First-principles data

We ran r²SCAN on rhombohedral InCa2N (space group R-3m) and found that its unscreened plasma energy of free electrons is 3.59 eV, its least unscreened plasma energy over polarisations is 0.75 eV, its lowest plasmon is 11.11 eV, its plasmonic quality −ε1/ε2 at 633 nm is 0.97 and its sunlight absorbed by an opaque piece is 43 %.
When monoclinic In3Ir2Sr4 (space group C2/m) is calculated with r²SCAN, the unscreened plasma energy of free electrons is 2.86 eV, the least unscreened plasma energy over polarisations is 2.21 eV, the lowest plasmon is 10.32 eV, the plasmonic quality −ε1/ε2 at 633 nm is 0.30, the sunlight absorbed by an opaque piece is 46 % and the daylight through a 10 nm film is 38 %.
When orthorhombic In6Ni3Pr (space group Pmmn) is calculated with r²SCAN, the unscreened plasma energy of free electrons is 3.75 eV, the least unscreened plasma energy over polarisations is 2.70 eV, the lowest plasmon is 12.47 eV, the sunlight absorbed by an opaque piece is 42 %, the daylight through a 10 nm film is 21 % and the width of hyperbolic range is 0.00 eV.
When Hf2MoRu (space group P4/mmm) is calculated with r²SCAN, the unscreened plasma energy of free electrons is 6.43 eV, the least unscreened plasma energy over polarisations is 5.96 eV, the lowest plasmon is 15.32 eV, the plasmonic quality −ε1/ε2 at 633 nm is 0.15, the sunlight absorbed by an opaque piece is 39 % and the daylight through a 10 nm film is 26 %.
When CaZn5Al2 (space group Immm) is calculated with r²SCAN, the unscreened plasma energy of free electrons is 5.83 eV, the least unscreened plasma energy over polarisations is 5.06 eV, the lowest plasmon is 12.72 eV, the plasmonic quality −ε1/ε2 at 633 nm is 0.08, the sunlight absorbed by an opaque piece is 32 % and the daylight through a 10 nm film is 16 %.
We ran r²SCAN on SrMgGa2Al2 (space group P-3m1) and found that its unscreened plasma energy of free electrons is 6.10 eV, its least unscreened plasma energy over polarisations is 4.36 eV, its lowest plasmon is 12.77 eV, its plasmonic quality −ε1/ε2 at 633 nm is 0.29, its sunlight absorbed by an opaque piece is 34 % and its daylight through a 10 nm film is 19 %.
We ran r²SCAN+rVV10 on La2MgCoTe (space group P4/mmm) and found that its unscreened plasma energy of free electrons is 3.59 eV, its least unscreened plasma energy over polarisations is 3.47 eV, its lowest plasmon is 12.31 eV, its sunlight absorbed by an opaque piece is 53 %, its daylight through a 10 nm film is 40 % and its width of hyperbolic range is 0.00 eV.
When monoclinic Ga2Au7Sr2 (space group C2/m) is calculated with r²SCAN, the unscreened plasma energy of free electrons is 4.96 eV, the least unscreened plasma energy over polarisations is 3.27 eV, the plasmonic quality −ε1/ε2 at 633 nm is 1.0, the sunlight absorbed by an opaque piece is 30 %, the daylight through a 10 nm film is 39 % and the width of hyperbolic range is 0.00 eV.
We ran r²SCAN+rVV10 on monoclinic PtCo3Te8 (space group C2/m) and found that its unscreened plasma energy of free electrons is 4.03 eV, its least unscreened plasma energy over polarisations is 2.96 eV, its lowest plasmon is 18.81 eV, its sunlight absorbed by an opaque piece is 45 %, its daylight through a 10 nm film is 23 % and its width of hyperbolic range is 0.00 eV.
We ran r²SCAN on trigonal Cu2ZrAs2 (space group P-3m1) and found that its unscreened plasma energy of free electrons is 2.67 eV, its least unscreened plasma energy over polarisations is 2.42 eV, its lowest plasmon is 17.76 eV, its sunlight absorbed by an opaque piece is 51 %, its daylight through a 10 nm film is 25 % and its width of hyperbolic range is 0.00 eV.
When monoclinic GaAu4Mg2 (space group C2/m) is calculated with r²SCAN, the unscreened plasma energy of free electrons is 6.63 eV, the least unscreened plasma energy over polarisations is 5.75 eV, the lowest plasmon is 9.96 eV, the plasmonic quality −ε1/ε2 at 633 nm is 0.66, the sunlight absorbed by an opaque piece is 25 % and the daylight through a 10 nm film is 20 %.
When Sr2PtAu3Ge4 (space group P-4m2) is calculated with r²SCAN, the unscreened plasma energy of free electrons is 5.04 eV, the least unscreened plasma energy over polarisations is 3.33 eV, the lowest plasmon is 13.04 eV, the plasmonic quality −ε1/ε2 at 633 nm is 0.45, the sunlight absorbed by an opaque piece is 37 % and the daylight through a 10 nm film is 35 %.
We ran r²SCAN on ZnSe (space group Fm-3m) and found that its unscreened plasma energy of free electrons is 2.37 eV, its lowest plasmon is 0.71 eV, its interband onset is 2.31 eV, its width of clear window above plasmon is 1.60 eV, its sunlight absorbed by an opaque piece is 70 % and its daylight through a 10 nm film is 60 %.
When monoclinic Au4Ag3Pd2 (space group C2/m) is calculated with r²SCAN, the unscreened plasma energy of free electrons is 6.02 eV, the least unscreened plasma energy over polarisations is 5.77 eV, the plasmonic quality −ε1/ε2 at 633 nm is 0.67, the sunlight absorbed by an opaque piece is 30 %, the daylight through a 10 nm film is 34 % and the width of hyperbolic range is 0.00 eV.
We ran r²SCAN on tetragonal AlGa3 (space group I4/mmm) and found that its unscreened plasma energy of free electrons is 12.33 eV, its least unscreened plasma energy over polarisations is 11.85 eV, its lowest plasmon is 14.14 eV, its plasmonic quality −ε1/ε2 at 633 nm is 3.6, its sunlight absorbed by an opaque piece is 7 % and its daylight through a 10 nm film is 8 %.
We ran r²SCAN on La8Au2In (space group C2/m) and found that its unscreened plasma energy of free electrons is 2.28 eV, its least unscreened plasma energy over polarisations is 1.81 eV, its lowest plasmon is 10.78 eV, its plasmonic quality −ε1/ε2 at 633 nm is 0.48, its sunlight absorbed by an opaque piece is 34 % and its daylight through a 10 nm film is 23 %.
We ran r²SCAN on tetragonal Ag5Cu2 (space group I4/mmm) and found that its unscreened plasma energy of free electrons is 8.79 eV, its least unscreened plasma energy over polarisations is 8.67 eV, its plasmonic quality −ε1/ε2 at 633 nm is 8.0, its sunlight absorbed by an opaque piece is 13 %, its daylight through a 10 nm film is 56 % and its width of hyperbolic range is 0.00 eV.
When tetragonal ScBaSi (space group P4/nmm) is calculated with r²SCAN, the unscreened plasma energy of free electrons is 2.06 eV, the lowest plasmon is 10.58 eV, the sunlight absorbed by an opaque piece is 60 %, the daylight through a 10 nm film is 30 %, the width of hyperbolic range is 0.00 eV and the mean interband ε2 from 800 to 2500 nm is 12.
When tetragonal Ru2TaYb (space group P4/mmm) is calculated with r²SCAN, the unscreened plasma energy of free electrons is 3.96 eV, the least unscreened plasma energy over polarisations is 3.67 eV, the lowest plasmon is 11.65 eV, the sunlight absorbed by an opaque piece is 45 %, the daylight through a 10 nm film is 19 % and the width of hyperbolic range is 0.00 eV.
We ran r²SCAN on monoclinic Zn3Ni2La4 (space group P2/m) and found that its unscreened plasma energy of free electrons is 3.30 eV, its least unscreened plasma energy over polarisations is 2.69 eV, its lowest plasmon is 12.02 eV, its plasmonic quality −ε1/ε2 at 633 nm is 0.24, its sunlight absorbed by an opaque piece is 37 % and its daylight through a 10 nm film is 25 %.
We ran r²SCAN on rhombohedral AlRh3Y2 (space group R-3m) and found that its unscreened plasma energy of free electrons is 4.10 eV, its least unscreened plasma energy over polarisations is 3.43 eV, its lowest plasmon is 11.75 eV, its sunlight absorbed by an opaque piece is 41 %, its daylight through a 10 nm film is 19 % and its width of hyperbolic range is 0.00 eV.
We ran r²SCAN on cubic AgPdScY (space group F-43m) and found that its unscreened plasma energy of free electrons is 5.50 eV, its lowest plasmon is 11.60 eV, its plasmonic quality −ε1/ε2 at 633 nm is 0.55, its sunlight absorbed by an opaque piece is 39 %, its daylight through a 10 nm film is 52 % and its mean interband ε2 from 800 to 2500 nm is 14.
We ran r²SCAN on orthorhombic Ga7Ni5Ca (space group Imm2) and found that its unscreened plasma energy of free electrons is 3.42 eV, its least unscreened plasma energy over polarisations is 3.03 eV, its lowest plasmon is 15.04 eV, its plasmonic quality −ε1/ε2 at 633 nm is 0.30, its sunlight absorbed by an opaque piece is 39 % and its daylight through a 10 nm film is 31 %.
When Zr4Te5Se (space group C2/m) is calculated with r²SCAN+rVV10, the unscreened plasma energy of free electrons is 2.52 eV, the least unscreened plasma energy over polarisations is 1.03 eV, the lowest plasmon is 17.73 eV, the plasmonic quality −ε1/ε2 at 633 nm is 0.04, the sunlight absorbed by an opaque piece is 52 % and the daylight through a 10 nm film is 36 %.
We ran r²SCAN on orthorhombic PtPdCa (space group Imma) and found that its unscreened plasma energy of free electrons is 4.38 eV, its least unscreened plasma energy over polarisations is 3.83 eV, its lowest plasmon is 9.23 eV, its plasmonic quality −ε1/ε2 at 633 nm is 0.63, its sunlight absorbed by an opaque piece is 38 % and its daylight through a 10 nm film is 32 %.
When Co2CrGe (space group P4/mmm) is calculated with r²SCAN, the unscreened plasma energy of free electrons is 3.32 eV, the least unscreened plasma energy over polarisations is 2.79 eV, the lowest plasmon is 19.35 eV, the sunlight absorbed by an opaque piece is 48 %, the daylight through a 10 nm film is 19 % and the width of hyperbolic range is 0.00 eV.
When monoclinic NaI2 (space group C2/c) is calculated with r²SCAN+rVV10, the unscreened plasma energy of free electrons is 4.44 eV, the least unscreened plasma energy over polarisations is 0.02 eV, the lowest plasmon is 4.01 eV, the interband onset is 6.16 eV, the width of clear window above plasmon is 2.15 eV and the plasmonic quality −ε1/ε2 at 633 nm is 4.1.
When hexagonal PdCaAs (space group P63/mmc) is calculated with r²SCAN, the unscreened plasma energy of free electrons is 5.01 eV, the least unscreened plasma energy over polarisations is 2.04 eV, the lowest plasmon is 1.82 eV, the width of clear window above plasmon is 0.00 eV, the sunlight absorbed by an opaque piece is 48 % and the daylight through a 10 nm film is 42 %.
When hexagonal In3PdSr3Ge2 (space group P-62m) is calculated with r²SCAN, the unscreened plasma energy of free electrons is 3.07 eV, the least unscreened plasma energy over polarisations is 2.83 eV, the lowest plasmon is 12.09 eV, the plasmonic quality −ε1/ε2 at 633 nm is 0.11, the sunlight absorbed by an opaque piece is 46 % and the daylight through a 10 nm film is 23 %.
When hexagonal Hf2BBi (space group P63/mmc) is calculated with r²SCAN, the unscreened plasma energy of free electrons is 4.91 eV, the least unscreened plasma energy over polarisations is 4.36 eV, the lowest plasmon is 17.85 eV, the plasmonic quality −ε1/ε2 at 633 nm is 0.20, the sunlight absorbed by an opaque piece is 43 % and the daylight through a 10 nm film is 27 %.
We ran r²SCAN on ScMg14In (space group P4/mmm) and found that its unscreened plasma energy of free electrons is 5.37 eV, its least unscreened plasma energy over polarisations is 5.18 eV, its lowest plasmon is 11.09 eV, its plasmonic quality −ε1/ε2 at 633 nm is 2.1, its sunlight absorbed by an opaque piece is 14 % and its daylight through a 10 nm film is 23 %.
We ran r²SCAN on Hf2WAu (space group P4/mmm) and found that its unscreened plasma energy of free electrons is 4.92 eV, its least unscreened plasma energy over polarisations is 4.60 eV, its lowest plasmon is 14.80 eV, its sunlight absorbed by an opaque piece is 44 %, its daylight through a 10 nm film is 26 % and its width of hyperbolic range is 0.00 eV.